DFT results

Ga3SbAs2 (P3m1) by PBEsol+D3(BJ) => unit cell volume (6 atoms) 146.4 Å³, volume per atom 24.39 Å³
NaRuBi2O6 (P21/c) by HSE06 (remark: not the ground state) => unit cell volume 274.8 Å³, number of atoms in the cell 20
Ir2CuMg (Cmm2) by r²SCAN => unit cell volume (Z = 2) 114.9 Å³
LaSbOSe2 (P4/nmm) by MACE-MPA-0 (machine-learned potential) => unit cell volume (Z = 2) 242.7 Å³, volume per atom 24.27 Å³
ZrTiS4 (Pmmn) by PBE (remark: doubtful) => unit cell volume 310.3 Å³, number of formula units Z 2, volume per atom 25.86 Å³
chalcopyrite lithium gallium telluride (I-42d) by PET-OMat-S (machine-learned potential) => unit cell volume 492.5 Å³, number of formula units Z 4
L10 MnPd (P4/mmm) by r²SCAN (remark: not the ground state) => unit cell volume (Z = 1) 30.06 Å³, volume per atom 15.03 Å³
WMoSSe3 (Pmn21) by rVV10 => unit cell volume 248.1 Å³, number of formula units Z 2